A Pd self-interstitial in orthorhombic PdNa₂O₂ (space group Immm, #71) (under the most favorable growth conditions for the defect) was studied in r2SCAN with HSE06 band edges (remark: further charges may be stable), where its formation energy E_f of the defect with charge 0 for a Fermi level at the top of the valence band equals 3.24 eV.